Within GGA-PBEsol, HfWN2 (space group P-6m2) is found to have a minimum optical phonon frequency ω_min at the Γ point (imaginary modes negative) of 130.5 cm^-1.
Cu2AuVSe4 (space group P-42m) was studied in r²SCAN, where its E_f equals -0.48 eV atom⁻¹.